DFT results

According to r²SCAN, Zn2SbBr (P-4m2) has a unit cell volume (4 atoms) of 113.1 Å³.
According to HSE06, Ba2Ca2Ag4Te3SF4 (I4mm) has a unit cell volume (Z = 2) of 713.1 Å³.
According to r²SCAN, K₁₇Pb₂ intermetallic (C2/m) has a unit cell volume of 2646 Å³ and a number of atoms in the cell of 38.
According to MEAM (force field), Pt₄Cu₅ intermetallic (I4/mmm) has a unit cell volume of 240.7 Å³, a number of atoms in the cell of 18 and a volume per atom of 13.37 Å³.
According to PBEsol, PbHfO₃ (lead hafnium oxide) (R3m) has a unit cell volume (hexagonal axes) of 211.5 Å³ and a number of atoms in the cell of 15.
At the PBEsol level, SrPtH₄ (strontium platinum hydride) (Immm) shows a unit cell volume of 141.5 Å³ and a number of atoms in the cell of 12.
At the r²SCAN level, Ba₅Pd₂Au₅ intermetallic (C2/m) shows a unit cell volume of 726.0 Å³ and a number of atoms in the cell of 24.
According to SevenNet-0 (machine-learned potential), ZnPtF₆ (zinc platinum fluoride) (P-31c) has a unit cell volume (Z = 2) of 206.5 Å³ and a volume per atom of 12.91 Å³.